First-principles data

[r2SCAN] lead ferrotantalate (space group Pmm2) (remark: not the ground state): formation energy from the elements = -2.05 eV per atom
[LDA] CuGa2AsS2 (space group I-4m2): formation energy from the elements = -0.54 eV per atom
[PBEsol+D3(BJ)] CsRbLi4I6 (space group C2/m) (remark: doubtful: it includes the strain energy of another functional's geometry): formation energy from the elements = -1.61 eV per atom
[r2SCAN] C14 PuOs2: formation energy from the elements = -0.20 eV per atom